Simulation summary

Compound; Symmetry; Method; Unit cell volume (5 atoms) [Å³]; Volume per atom [Å³]
MgInBr₂Cl; P4/mmm; GGA-PBEsol; 134.4; 26.88